monoclinic La₄PTe₂Se [#10] | DFT-PBEsol | compression modulus: 68 GPa
orthorhombic InLaS₃ [#62] | r2SCAN+rVV10 | modulus of rigidity: 42 GPa | Young's modulus E: 108 GPa
monoclinic V₂O₃F₃ [#8] | r2SCAN+U+rVV10 | avg. Bader vol. (V): 6.7 Å3 | avg. Bader vol. (O): 13.3 Å3 | avg. Bader vol. (F): 12.9 Å3
rutile SnO₂ [#136], (100) plane strained biaxially by +0.75% | DFT-HSE06 | theoretical energy band gap: 2.71 eV [lab value: unstrained SnO2 (rutile, P42/mnm): band gap = 3.5 eV]
orthorhombic ScY₃O₆ [#36], at a temperature of 600 K | DFT-r2SCAN | ω at 50% κph accumulation (100 nm grains): 74 1/cm | ω at 90% κph accumulation (100 nm grains): 261 1/cm
tetragonal InTe [#140] | r2SCAN+rVV10 | Fermi-level DOS including spin-orbit effects: 0.02 per eV per atom
SnTeSe4 [C2/m] | HSE06+SOC | intrinsic electrical conductivity divided by the relaxation time at 300 K: 0.00023 ×10¹⁸ per Ω m s | intrinsic electrical conductivity divided by the relaxation time at 600 K: 0.070 ×10¹⁸ per Ω m s | intrinsic electrical conductivity divided by the relaxation time at 900 K: 0.65 ×10¹⁸ per Ω m s
tetragonal Ru₅VNb₂B₂ [#127] | DFT-r2SCAN | density of electronic states at εF: 0.23 per eV per atom